DFT results

With G0W0 from r²SCAN, we obtain for InSb3O6 in R-3 a one-shot GW band gap of 3.89 eV.
Calculations on a Ga2Zn2O5(021) slab in Cmcm with DFT-r2SCAN yield a γ_surf of 0.69 J/m^2.
Calculations on C3H9Cl3GaOP in Cc with r²SCAN+rVV10 yield a hole effective mass along a direction 13° from [101] of 7.0 m0, a m*_h,b of 11 m0 and a hole effective mass along a direction 11° from [10−1] of 23 m0.
Calculations on ZnAu2F8 in C2/m with r²SCAN+rVV10 yield a m* of holes at 3° from the c-axis of 1.3 m0, a hole eff. mass (3° from bc-plane normal) of 16 m0 and a m*_h,b of 18 m0.